compound  symmetry  functional  remark  result
Ta4MoC4  I4/m  r²SCAN+rVV10  -  volume of the conventional unit cell 212.8 Å³; number of formula units Z 2; volume per atom 11.82 Å³
ScMnIr4  F-43m  rMS-RPBEl  not the ground state  volume of the conventional unit cell (24 atoms) 388.4 Å³